Calculated properties

Formula, Space group, Theory, Cell volume (6 atoms) [Å³]
PbThSe, P4/nmm, DFT (r2SCAN), 166.0